Mg₂Si₂As₃P [C2], v(P), in the growth that favours it most; r2SCAN with HSE06 band edges (remark: further charges may be stable); formation energy (EF = Eg/2): 2.71 eV
Al2BiSb [I-42d], interstitial H, in the growth that favours it most; r2SCAN+rVV10 with HSE06 band edges; formation energy (EF = Eg/2): 1.38 eV
YIn₃S₆ [P2₁/m], S(In), site 2e at 0.6 0.25 0.17, in the growth that favours it most; r2SCAN with HSE06 band edges; formation energy (EF = Eg/2): 1.18 eV
gamma-InSe [R3m], Br on Se's site, site 3a at 0 0 0.28, in the growth that favours it most; r2SCAN+rVV10 with HSE06 band edges; formation energy (EF = Eg/2): 0.60 eV
zincblende BeS, vanadium substituting for Be, in the growth that favours it most; r2SCAN with HSE06 band edges; formation energy (EF = Eg/2): 1.88 eV
Ca₆HfO₈ [Fm3̄m], v(Ca), in the growth that favours it most; r2SCAN with HSE06 band edges; formation energy (EF = Eg/2): 0.54 eV
Ca₃Cu₂Zn₂As₄ [P3̄m1], v(Cu), in the growth that favours it most; r2SCAN with HSE06 band edges (remark: Its formation energy is below zero at every Fermi level, so either the crystal takes up this defect in bulk, or a competing phase that would limit it isn't listed); formation energy (EF = Eg/2): -0.44 eV
ErBi₂O₄Cl [P4/mmm], v(O), in the growth that favours it most; r2SCAN with HSE06 band edges (remark: further charges may be stable); formation energy (EF = Eg/2): -0.69 eV